DFT results

Formula	Space group	Functional	Result
MoCo3Si5	P3m1, trigonal	HSE06	unit cell volume 116.1 Å³; number of atoms in the cell 9; volume per atom 12.90 Å³
InGa3As4	Pm, monoclinic	r2SCAN	unit cell volume 193.0 Å³; number of formula units Z 1
RbLuTe2	R-3m	AM05	unit cell volume (hexagonal axes) 422.0 Å³; number of formula units Z 3
BaSrPtZn	R3m, rhombohedral	HSE12+SOC	unit cell volume (hexagonal axes) 430.5 Å³; number of atoms in the cell 12
ThPtPb	P-62m, hexagonal	PET-OMat-S (machine-learned potential)	unit cell volume 223.8 Å³; number of atoms in the cell 9
KZnAs	P63/mmc, hexagonal	PET-OMat-S (machine-learned potential)	unit cell volume 164.5 Å³; number of atoms in the cell 6
Ag2CdZrS4	I-42m, tetragonal	HSE06	unit cell volume (Z = 2) 398.6 Å³
Na2YBiO4	P2/m, monoclinic	WC	unit cell volume (8 atoms) 115.9 Å³
Bi3SbSe6	R3m, rhombohedral	r2SCAN+rVV10	unit cell volume (hexagonal axes) 858.9 Å³; number of atoms in the cell 30
Hf2ReIr	Fm-3m, cubic	r2SCAN	unit cell volume 276.5 Å³; number of formula units Z 4; volume per atom 17.28 Å³
Ba2ZnN2	I4/mmm, tetragonal	r2SCAN	unit cell volume 225.0 Å³; number of formula units Z 2
Cs2AgAu	Fm-3m	r2SCAN	unit cell volume (16 atoms) 657.3 Å³
SrTiN2O8	C2/c, monoclinic	r2SCAN	unit cell volume (48 atoms) 552.6 Å³
TeMoO6	P4/mmm, tetragonal	PBE	unit cell volume (Z = 1) 110.2 Å³
RbKO	P42/mmc, tetragonal	PBEsol	unit cell volume 139.8 Å³; number of formula units Z 2; volume per atom 23.29 Å³
SrLi2Pt	Cmcm, orthorhombic	HSE06	unit cell volume 367.1 Å³; number of formula units Z 4; volume per atom 22.94 Å³
rock-salt cesium chloride	Fm-3m, cubic	r2SCAN+rVV10	unit cell volume 331.9 Å³; number of atoms in the cell 8
ordered Co4Sn0.5Ge0.5	C2/m, monoclinic	r2SCAN	unit cell volume (20 atoms) 268.7 Å³
GaBAl2N2P2	Pm	PET-OMAD-S (machine-learned potential)	unit cell volume 105.7 Å³; number of formula units Z 1
Ca4MgO5	I4, tetragonal	r2SCAN	unit cell volume (20 atoms) 259.2 Å³; volume per atom 12.96 Å³
M-type gadolinium tantalate	C2/c, monoclinic	CHGNet 0.3.0 (machine-learned potential)	unit cell volume 311.5 Å³; number of formula units Z 4
Pd7Au5	C2/m, monoclinic	PBEsol	unit cell volume (Z = 2) 373.8 Å³
La2PtGa8	P4/mmm, tetragonal	r2SCAN	unit cell volume (11 atoms) 226.4 Å³
KAg3S2	Fd-3m, cubic	r2SCAN+rVV10	unit cell volume (Z = 16) 2165 Å³
BaSnS3	P63/mmc, hexagonal	r2SCAN	unit cell volume (Z = 2) 261.5 Å³; volume per atom 26.15 Å³
Zr5MoN6	P-3m1, trigonal	LDA	unit cell volume (12 atoms) 135.7 Å³; volume per atom 11.31 Å³
Al3In2As3Sb2	Cm	PBEsol	unit cell volume 546.6 Å³; number of formula units Z 2
GeO2 (germanium dioxide)	Fm-3m, cubic	LDA	unit cell volume (Z = 4) 106.2 Å³
TiCo	Pm-3m, cubic	PBEsol	unit cell volume 25.30 Å³; number of atoms in the cell 2
Au3Sn6BiSb2	C2/m, monoclinic	HSE06	unit cell volume 623.6 Å³; number of formula units Z 2
Ac2IF5	Immm, orthorhombic	r2SCAN	unit cell volume (16 atoms) 338.1 Å³
Hg3BeTe4	I-42m, tetragonal	r2SCAN	unit cell volume (16 atoms) 505.8 Å³